Computed values

formula, space group, functional, volume of the unit cell (20 atoms) [Å³], volume per atom [Å³]
hexagonal Eu₅Zr₃S₁₂, "P6̄2m, No. 189", r²SCAN, 465.2, 23.26